Task: estimate the r2SCAN+rVV10 shifted to the HSE06 gap result for triclinic GeK₂S₂Se (space group P1̄, triclinic).
Answer: index of refraction at 12° to the a-axis for a wavelength of 589 nm 1.98, n at 589 nm along the indicatrix axis 32° from the crystallographic c axis 2.10 and index of refraction at 32° to the b-axis for a wavelength of 589 nm 2.16

Task: estimate the r2SCAN shifted to the HSE06 gap result for monoclinic LaN₆Y₅ (space group C2/m, monoclinic).
Answer: n at 589 nm along the indicatrix axis 8° from the crystallographic c axis 2.92, refractive index n for 589 nm light polarised nearly normal to the b–c plane 2.93 and index of refraction along b at a wavelength of 589 nm 2.99

Q: What does r2SCAN shifted to the HSE06 gap give for triclinic tungsten trioxide?
A: The refractive index at 589 nm approximately along c* is 2.31, the index of refraction at 8° to the b-axis for a wavelength of 589 nm is 2.39 and the index of refraction at 5° to the a-axis for a wavelength of 589 nm is 2.45.

Q: What does r2SCAN shifted to the HSE06 gap give for rhombohedral Ho₃Li₄NdSe₈ (space group R3̄m, rhombohedral)?
A: The n(E ⊥ c) at 589 nm is 2.71 and the refractive index nc at 589 nm is 2.56.